First-principles data

According to r2SCAN meta-GGA, Sr$_2$YbReO$_6$ (Fm$\bar{3}$m, #225) has a density of 7.56 g/cm³.
At the MACE-MPA-0 (machine-learned potential) level, Sn$_7$S$_2$Se$_2$Te$_3$ (C2/m, #12) shows a lowest optical phonon at the zone centre (negative if imaginary) of -25.56 cm⁻¹.
According to r2SCAN meta-GGA, Sr$_3$Ga$_4$Ge$_2$ (C2/m, #12) has a field gradient Vzz (Ge) of -4.64 ×10²¹ V/m², a field gradient's asymmetry (Ge) of 0.35, a quadrupole coupling size (Ge) of 22.0 MHz and a highest NQR line (Ge) of 3.63 MHz.
At the strained cells' stresses (r2SCAN) level, ordered Sn$_{0.5}$Ge$_{0.5}$Te (Pmc2$_1$, #26) shows a longitudinal modulus, as AMSET was given it of 36 GPa.